Computed values

intermetallic Hf6InSn (space group Pm-3, no. 200) by r2SCAN meta-GGA → K0 114 GPa